| compound | space group | method | remark | result |
|---|---|---|---|---|
| KAuCl4 (potassium tetrachloroaurate) | P2_1/c, #14 | r²SCAN + spin-orbit coupling | The undoped crystal's own electrons and holes change the coefficient by 10 μV/K or more up to 10¹⁸ per cm³ at 900 K, and the second set's often at heavier doping and lower temperature too. Those values hang on the gap, and on giving electrons and holes the same relaxation time. r2SCAN usually makes a gap too narrow. HSE06 gives these bands a gap of 2.59 eV; The holes are so heavy that they may hop rather than move in bands, which the calculation assumes | undoped carriers of each sign (900 K) 2.9e+16 per cm³ |
| YAlSi | Cmcm | r²SCAN + spin-orbit coupling | The undoped crystal's own electrons and holes change the coefficient by 10 μV/K or more up to 10²¹ per cm³ at 300 K, up to 10²¹ at 600 K and up to 10²¹ at 900 K, and the second set's often at heavier doping and lower temperature too. Those values hang on the overlap, and on giving electrons and holes the same relaxation time. r2SCAN can close a real gap | undoped carriers of each sign (300 K) 3.3e+21 per cm³; undoped carriers of each sign (600 K) 3.3e+21 per cm³; undoped carriers of each sign (900 K) 3.3e+21 per cm³ |
| AgHg2InS4 | I-42m, #121 | r²SCAN + spin-orbit coupling | The undoped crystal's own electrons and holes change the coefficient by 10 μV/K or more up to 10¹⁹ per cm³ at 600 K and up to 10²⁰ at 900 K, and the second set's often at heavier doping and lower temperature too. Those values, of which some even have their sign reversed, hang on the gap, and on giving electrons and holes the same relaxation time. r2SCAN usually makes a gap too narrow. HSE06 gives these bands a gap of 0.90 eV | undoped carriers of each sign (300 K) 2.4e+16 per cm³; undoped carriers of each sign (600 K) 9.6e+17 per cm³; undoped carriers of each sign (900 K) 4.6e+18 per cm³ |
| Pd5SnSi | P4/mmm, #123 | r²SCAN + spin-orbit coupling | The undoped crystal's own electrons and holes change the coefficient by 10 μV/K or more up to 10²⁰ per cm³ at 300 K, up to 10²¹ at 600 K and up to 10²¹ at 900 K, and the second set's often at heavier doping and lower temperature too. Those values hang on the overlap, and on giving electrons and holes the same relaxation time | undoped carriers of each sign (300 K) 1.7e+21 per cm³; undoped carriers of each sign (600 K) 1.8e+21 per cm³; undoped carriers of each sign (900 K) 1.9e+21 per cm³ |
| PdSe | P42/m | HSE06 + spin-orbit coupling | - | undoped carriers of each sign (300 K) 7.6e+16 per cm³; undoped carriers of each sign (600 K) 3.8e+18 per cm³; undoped carriers of each sign (900 K) 1.9e+19 per cm³ |
| CdS (cadmium sulfide) | R3m, #160 | r²SCAN + spin-orbit coupling | - | undoped carriers of each sign (900 K) 1.6e+15 per cm³ |
| BaAu2Se2 | I41/amd | r²SCAN + spin-orbit coupling | - | undoped carriers of each sign (900 K) 6e+15 per cm³ |
| SrPtGe | P2_13, #198 | r²SCAN + spin-orbit coupling | The undoped crystal's own electrons and holes change the coefficient by 10 μV/K or more up to 10²¹ per cm³ at 300 K, up to 10²¹ at 600 K and up to 10²¹ at 900 K, and the second set's often at heavier doping and lower temperature too. Those values hang on the overlap, and on giving electrons and holes the same relaxation time. HSE06 gives these bands no gap | undoped carriers of each sign (300 K) 1.2e+21 per cm³; undoped carriers of each sign (600 K) 1.2e+21 per cm³; undoped carriers of each sign (900 K) 1.2e+21 per cm³ |